Simulation summary

| Compound | Space group | Theory | Remark | Result |
|---|---|---|---|---|
| BaMoAsO6 | P312 | DFT-PBEsol | doubtful | cell volume 129.9 Å³; number of atoms in the cell 9 |
| Pd₅Sn | No. 65 | DFT (r2SCAN) | - | unit cell volume (Z = 2) 187.4 Å³ |
| ZrTaNb2 | Fm-3m | DFT-PBEsol | - | unit-cell volume 295.2 Å³; number of atoms in the cell 16 |
| Au₄As₄SeS₃ | No. 1 | rev-vdW-DF2 | - | cell volume (12 atoms) 269.5 Å³ |